DFT results

With AFQMC on cohesion (against r2SCAN+rVV10), we obtain for Ca2SrSb2 (P-3m1) an auxiliary-field quantum Monte Carlo correction to the cohesive energy of -0.29 eV atom⁻¹.
With AFQMC on cohesion (against r2SCAN+rVV10), we obtain for KCdAs (P4/nmm) an auxiliary-field quantum Monte Carlo correction to the cohesive energy of -0.22 eV atom⁻¹.
With AFQMC on cohesion (against r2SCAN), we obtain for CuYSeS (P3m1) an auxiliary-field quantum Monte Carlo correction to the cohesive energy of 0.06 eV atom⁻¹.